Calculated properties

Within DFT-r2SCAN, Ca₅MgZn₈O₂N₈ (P6₃mc, hexagonal) is found to have a volume of the conventional unit cell of 593.8 Å³, a number of formula units Z of 2 and a volume per atom of 12.37 Å³. Within DFT-HSE06, Ca₄Al₆O₁₂(O₂) (Fmm2, orthorhombic) is found to have a volume of the unit cell (Z = 4) of 1416 Å³.